Calculations on amorphous Al39B22Ca20Si19 oxide with r2SCAN+rVV10 (remark: a learned potential made the glass) yield an average Born dynamical charge of aluminum of 2.71 e, an average Born dynamical charge of boron of 2.12 e, an average Born dynamical charge of calcium of 2.37 e, an average Born dynamical charge of oxygen of -1.72 e and an average Born dynamical charge of silicon of 3.07 e.